DFT results

1. monoclinic FeCo3Pt intermetallic (space group P21/m, monoclinic): r2SCAN ⟨V_Bader⟩(Fe) 10.4 Å^3, ⟨V_Bader⟩(Co) 10.9 Å^3, ⟨V_Bader⟩(Pt) 17.4 Å^3
2. cubic MgNa6Br6Cl2 (space group Fm-3m, cubic): r²SCAN+rVV10 ⟨V_Bader⟩(Na) 9.3 Å^3, ⟨V_Bader⟩(Mg) 6.0 Å^3, ⟨V_Bader⟩(Br) 40.7 Å^3, ⟨V_Bader⟩(Cl) 36.4 Å^3
3. tetragonal Cr2YSi2C (space group P4/mmm, tetragonal): r2SCAN ⟨V_Bader⟩(Y) 14.3 Å^3, ⟨V_Bader⟩(Cr) 10.3 Å^3, ⟨V_Bader⟩(Si) 18.6 Å^3, ⟨V_Bader⟩(C) 11.2 Å^3
4. Rb2UBr5 (space group Pnma): r²SCAN+U ⟨V_Bader⟩(Rb) 28.6 Å^3, ⟨V_Bader⟩(U) 22.9 Å^3, ⟨V_Bader⟩(Br) 40.5 Å^3
5. TlPb2SbO6 (space group C2/c): r2SCAN ⟨V_Bader⟩(Tl) 15.4 Å^3, ⟨V_Bader⟩(Pb) 20.6 Å^3, ⟨V_Bader⟩(Sb) 9.1 Å^3, ⟨V_Bader⟩(O) 13.0 Å^3
6. Hg2TeS (space group P-4m2): r²SCAN+rVV10 ⟨V_Bader⟩(Hg) 27.5 Å^3, ⟨V_Bader⟩(Te) 37.8 Å^3, ⟨V_Bader⟩(S) 27.2 Å^3
7. orthorhombic silver palladium gold oxide (AgPdAuO4) (space group Imma, orthorhombic): r2SCAN ⟨V_Bader⟩(Ag) 19.9 Å^3, ⟨V_Bader⟩(Pd) 11.1 Å^3, ⟨V_Bader⟩(Au) 17.1 Å^3, ⟨V_Bader⟩(O) 11.3 Å^3
8. cubic Zr4C3N (space group Pm-3m, cubic): r2SCAN ⟨V_Bader⟩(Zr) 11.4 Å^3, ⟨V_Bader⟩(C) 14.5 Å^3, ⟨V_Bader⟩(N) 13.2 Å^3